DFT results

HfTi6Mn2 in C2/m by r²SCAN -> second-order elastic constant C46 -6.0 GPa
BaGeSi in Pmmm by r²SCAN -> second-order elastic constant C11 109 GPa, second-order elastic constant C12 23.6 GPa, second-order elastic constant C13 28.9 GPa, second-order elastic constant C22 81.8 GPa, second-order elastic constant C23 17.8 GPa, second-order elastic constant C33 39.2 GPa
Ag5AsS5 in C2/m by r²SCAN -> second-order elastic constant C11 71.6 GPa, second-order elastic constant C12 36.7 GPa, second-order elastic constant C13 36.7 GPa, second-order elastic constant C22 149 GPa, second-order elastic constant C23 40.8 GPa, second-order elastic constant C33 92.3 GPa
yttrium iridium boride (YIrB4) in Cmmm by r²SCAN -> second-order elastic constant C44 179 GPa, second-order elastic constant C55 79.6 GPa, second-order elastic constant C66 188 GPa
ZrRhAl intermetallic in P-62m by r²SCAN -> second-order elastic constant C11 230 GPa, second-order elastic constant C12 112 GPa, second-order elastic constant C13 144 GPa, second-order elastic constant C33 180 GPa, second-order elastic constant C44 76.3 GPa
Rh2Zn4GeSi in P-6m2 by r²SCAN -> second-order elastic constant C11 268 GPa, second-order elastic constant C12 166 GPa, second-order elastic constant C13 54.3 GPa, second-order elastic constant C33 243 GPa, second-order elastic constant C44 51.1 GPa
Sc6As2PSe3 in C2/m by r²SCAN -> second-order elastic constant C46 -7.9 GPa
Y4PtSe3 in I4/mmm by r²SCAN -> second-order elastic constant C11 155 GPa, second-order elastic constant C12 38.3 GPa, second-order elastic constant C13 32.3 GPa, second-order elastic constant C33 155 GPa, second-order elastic constant C44 28.3 GPa, second-order elastic constant C66 25.1 GPa
ordered Ge0.75Si0.25 in P-4m2 by r²SCAN -> second-order elastic constant C11 165 GPa, second-order elastic constant C12 20.7 GPa, second-order elastic constant C13 48.1 GPa, second-order elastic constant C33 137 GPa, second-order elastic constant C44 72.0 GPa, second-order elastic constant C66 44.9 GPa
Ca2Pt3Zn4In intermetallic in P-4m2 by r²SCAN -> second-order elastic constant C11 110 GPa, second-order elastic constant C12 79.8 GPa, second-order elastic constant C13 81.1 GPa, second-order elastic constant C33 149 GPa, second-order elastic constant C44 29.5 GPa, second-order elastic constant C66 31.4 GPa
magnesium cobalt silicide (Mg2CoSi2) in C2/m by r²SCAN -> second-order elastic constant C44 38.3 GPa, second-order elastic constant C55 70.4 GPa, second-order elastic constant C66 53.8 GPa, second-order elastic constant C15 3.2 GPa, second-order elastic constant C25 10.3 GPa, second-order elastic constant C35 -1.3 GPa
Mg7NiSi4O16 in P-1 by r²SCAN+U -> second-order elastic constant C45 -0.2 GPa, second-order elastic constant C46 0.1 GPa, second-order elastic constant C56 -0.4 GPa
Sr4Au3Zn intermetallic in Pmm2 by r²SCAN -> second-order elastic constant C44 20.9 GPa, second-order elastic constant C55 18.5 GPa, second-order elastic constant C66 20.9 GPa
Y3RuIr2 intermetallic in P-3m1 by r²SCAN -> second-order elastic constant C11 212 GPa, second-order elastic constant C12 94.3 GPa, second-order elastic constant C13 96.2 GPa, second-order elastic constant C33 211 GPa, second-order elastic constant C44 59.8 GPa, second-order elastic constant C14 -2.3 GPa
C7H13NO2S2 in P21 by r²SCAN+rVV10 -> second-order elastic constant C11 24.6 GPa, second-order elastic constant C12 6.1 GPa, second-order elastic constant C13 10.5 GPa, second-order elastic constant C22 27.1 GPa, second-order elastic constant C23 5.5 GPa, second-order elastic constant C33 32.8 GPa
Y3Rh2B2N3 in I4/mmm by r²SCAN -> second-order elastic constant C11 279 GPa, second-order elastic constant C12 123 GPa, second-order elastic constant C13 147 GPa, second-order elastic constant C33 380 GPa, second-order elastic constant C44 104 GPa, second-order elastic constant C66 127 GPa